Calculated properties

formula  space group  functional  mean separation ⟨d⟩ between hafnium and its 12 closest neighbors [Å]
HfNbTa6Si8  Amm2  GGA-PBE  2.894